Calculated properties

When Ca on Al's site next to La on Al's site in alpha-Al2O3 [R-3c] is calculated with HSE06, the binding energy (positive if they attract) (Ca_Al(+1) + La_Al(+1) → Ca_Al–La_Al(+2)) is 0.42 eV, the binding energy (positive if they attract) (Ca_Al(0) + La_Al(0) → Ca_Al–La_Al(0)) is 0.73 eV and the binding energy (positive if they attract) (Ca_Al(-1) + La_Al(0) → Ca_Al–La_Al(-1)) is 0.19 eV.